Computed values

When BaSn(AsO₄)₂ (space group P3̄) is calculated with DFT-r2SCAN (remark: without LO-TO splitting), the top optical phonon is 920 cm-1.